formula & symmetry & functional & result \\
\hline
orthorhombic intermetallic LaAu & Cmcm & r²SCAN & unit cell volume 221.8 Å³; number of atoms in the cell 8; volume per atom 27.73 Å³ \\
trigonal zirconium molybdenum tin selenide (ZrMoSnSe$_6$) & P3m1 & r2SCAN+rVV10 & cell volume (Z = 1) 216.9 Å³ \\
cubic intermetallic Sc$_4$Os$_3$Pb & Im$\bar{3}$m & PBEsol & unit cell volume (Z = 2) 278.4 Å³ \\
BaIrNiAs2 & I-4m2 & SevenNet-0 (machine-learned potential) & unit cell volume (Z = 2) 213.5 Å³ \\
Cu2SiSe3 & Cc & r²SCAN & volume of the conventional unit cell 495.4 Å³; number of formula units Z 4; volume per atom 20.64 Å³ \\
cubic intermetallic NbOs$_2$Al & Fm$\bar{3}$m & r2SCAN+rVV10 & unit cell volume (16 atoms) 238.3 Å³; volume per atom 14.89 Å³ \\
tetragonal disodium oxide & P4$_2$/mnm & HSE06 & cell volume (6 atoms) 98.17 Å³; volume per atom 16.36 Å³ \\
tetragonal tantalum hafnium carbide (TaHfC$_2$) & P4/mmm & MACE-MPA-0 (machine-learned potential) & unit cell volume 47.16 Å³; number of formula units Z 1 \\
rhombohedral In$_4$N$_3$Sb & R3m & HSEsol & volume of the unit cell (hexagonal axes, Z = 3) 457.4 Å³ \\
monoclinic barium lanthanum iodide (BaLaI$_4$) & C2/c & r²SCAN & unit cell volume (24 atoms) 1014 Å³; volume per atom 42.24 Å³ \\
NiAu5 & C2/m & r²SCAN & conventional cell volume (Z = 2) 197.2 Å³; volume per atom 16.43 Å³ \\
monoclinic yttrium metaborate & C2 & r²SCAN & unit cell volume (Z = 2) 169.8 Å³ \\
Cs6O(NO3)(N3)3 & R-3c & r2SCAN+rVV10 & unit cell volume (hexagonal axes) 2701 Å³; number of atoms in the cell 120; volume per atom 22.51 Å³ \\
Ag2CuSn & Imm2 & PBEsol & unit-cell volume (Z = 2) 134.5 Å³ \\
cristobalite-type boron phosphate & I$\bar{4}$ & PBEsol & unit cell volume (12 atoms) 127.7 Å³ \\
Ca3Au2 & P-3m1 & PET-MAD-S 1.6 (machine-learned potential) & unit cell volume (Z = 1) 139.6 Å³ \\
La4RhAg3 & Pmm2 & PET-MAD-S 1.6 (machine-learned potential) & cell volume V 218.6 Å³; number of formula units Z 1 \\
orthorhombic potassium sodium gallium oxide (KNa$_2$GaO$_3$) & Pnma & r²SCAN & cell volume V (28 atoms) 403.5 Å³ \\
trigonal zinc cadmium telluride (ZnCd$_5$Te$_6$) & P31m & PET-OMAD-S (machine-learned potential) & unit cell volume (12 atoms) 397.5 Å³ \\
D-type erbium disilicate & - & r²SCAN & volume of the conventional unit cell 276.8 Å³; number of atoms in the cell 22; volume per atom 12.58 Å³ \\
hexagonal scandium manganese gallium germanide (Sc$_3$MnGa$_3$Ge$_2$) & P$\bar{6}$2m & r²SCAN & unit cell volume 156.0 Å³; number of atoms in the cell 9 \\
LaTi2Ga4 & I4/mmm & r²SCAN & volume of the unit cell 263.5 Å³; number of atoms in the cell 14 \\
tetragonal mercury cadmium zinc telluride (HgCd$_2$ZnTe$_4$) & I$\bar{4}$ & MS-B86bl & unit cell volume (16 atoms) 539.4 Å³ \\
CsSmO2 & R-3m & PBEsol & volume of the unit cell (hexagonal axes, Z = 3) 226.6 Å³; volume per atom 18.89 Å³ \\
Ta2Co & Fd-3m & r²SCAN & unit-cell volume 1509 Å³; number of formula units Z 32; volume per atom 15.72 Å³ \\
monoclinic InIBr & C2/c & r2SCAN+rVV10 & unit cell volume 920.2 Å³; number of atoms in the cell 24 \\
simple cubic Bi & Pm-3m & SCAN & volume of the unit cell (1 atom) 33.63 Å³ \\
trigonal intermetallic Ba$_3$La$_6$CoIr$_2$ & P$\bar{3}$1m & HSE06 & unit-cell volume (12 atoms) 477.6 Å³ \\
orthorhombic titanium molybdenum selenide (TiMoSe$_4$) & Imma & r²SCAN & unit cell volume 514.3 Å³; number of formula units Z 4 \\
trigonal Ge$_3$Ga$_3$Sb$_3$SeS$_2$ & P31m & HSE06+D3(BJ) & cell volume (Z = 1) 300.0 Å³ \\
orthorhombic yttrium indium titanium oxide (YInTiO$_5$) & Pnma & r²SCAN & volume of the unit cell 393.3 Å³; number of formula units Z 4 \\
Fe2Mo3O8 & P63mc & BLYP & unit-cell volume 301.6 Å³; number of formula units Z 2; volume per atom 11.60 Å³ \\